We ran HSE06 on Rb$_{2}$CdSnCl$_{6}$ (R-3, no. 148) and found that its volume of the unit cell (hexagonal axes, Z = 3) is 927.9 Å³. When ScNbN (P4/nmm, no. 129) is calculated with r2SCAN, the volume of the unit cell (12 atoms) is 166.7 Å³ and the volume per atom is 13.89 Å³. When CsNaGeF6 (Pbcm) is calculated with r2SCAN, the volume of the unit cell is 576.7 Å³, the number of formula units Z is 4 and the volume per atom is 16.02 Å³. When WMoSi4 (P4/mmm) is calculated with PET-OMat-S (machine-learned potential), the volume of the unit cell is 81.75 Å³ and the number of atoms in the cell is 6. We ran r²SCAN+rVV10 on VTe$_{2}$ (C2/m, no. 12) and found that its volume of the unit cell is 155.3 Å³ and its number of formula units Z is 2. When Ti$_{3}$Co$_{2}$Cu$_{2}$Al (Pmm2, no. 25) is calculated with EAM (force field), the volume of the unit cell (Z = 1) is 115.0 Å³. When D019 AlZr$_{3}$ is calculated with PET-OMAD-S (machine-learned potential), the volume of the unit cell is 163.5 Å³ and the number of atoms in the cell is 8. We ran r²SCAN+rVV10 on In2BiAs (P-4m2) and found that its volume of the unit cell (Z = 1) is 130.9 Å³. When Ga3N2As (I-4m2) is calculated with SevenNet-l3i5 (machine-learned potential) (remark: doubtful: it relaxed to a cell whose proportions differ from the given one's by over 8%), the volume of the unit cell is 176.8 Å³ and the number of formula units Z is 2. We ran SevenNet-l3i5+D3(BJ) (machine-learned potential) on cubic La$_{2}$O$_{3}$ and found that its volume of the unit cell (80 atoms) is 1456 Å³ and its volume per atom is 18.20 Å³. When Hf$_{2}$N$_{2}$O (P-3m1, no. 164) is calculated with r2SCAN, the volume of the unit cell is 58.63 Å³ and the number of atoms in the cell is 5. When YHI$_{2}$ (R3m, no. 160) is calculated with PET-OMat-S+D3(BJ) (machine-learned potential), the volume of the unit cell (hexagonal axes, Z = 3) is 308.0 Å³. When Zn$_{2}$Ge (Fm-3m, no. 225) is calculated with PBEsol, the volume of the unit cell (12 atoms) is 209.7 Å³. When PtTh$_{2}$Cl$_{2}$ (P-3m1, no. 164) is calculated with r2SCAN, the volume of the unit cell is 148.7 Å³, the number of formula units Z is 1 and the volume per atom is 29.74 Å³. When Co$_{2}$CuAl (P4/mmm, no. 123) is calculated with r2SCAN (remark: doubtful), the volume of the unit cell is 45.68 Å³ and the number of atoms in the cell is 4. When Al$_{9}$O$_{12}$(AsO$_{4}$) (P2$_{1}$, no. 4) is calculated with r2SCAN, the volume of the unit cell is 521.0 Å³ and the number of formula units Z is 2. We ran SCAN on antifluorite Mg2Ge (Fm-3m) and found that its volume of the unit cell is 257.9 Å³ and its number of formula units Z is 4. When Mn7CuN2 (P4/mmm) is calculated with r2SCAN, the volume of the unit cell (10 atoms) is 124.5 Å³. We ran MACE-MPA-0 (machine-learned potential) on TaC (F-43m, no. 216) and found that its volume of the unit cell is 110.5 Å³, its number of formula units Z is 4 and its volume per atom is 13.81 Å³. When CdHgAsCl (P3m1, no. 156) is calculated with PBE+D3(BJ), the volume of the unit cell (4 atoms) is 119.8 Å³. We ran SevenNet-l3i5 (machine-learned potential) on W$_{3}$GeSi$_{5}$ (Cm, no. 8) and found that its volume of the unit cell is 252.2 Å³ and its number of atoms in the cell is 18. We ran EAM (force field) on MoSi2-type Au2Al (I4/mmm) and found that its volume of the unit cell (6 atoms) is 104.2 Å³. We ran PBEsol on Cd$_{2}$Si$_{2}$Bi$_{3}$Sb (C2, no. 5) and found that its volume of the unit cell (16 atoms) is 513.3 Å³. We ran r2SCAN on Co7Ga3 (C2/m) and found that its volume of the unit cell (20 atoms) is 231.0 Å³.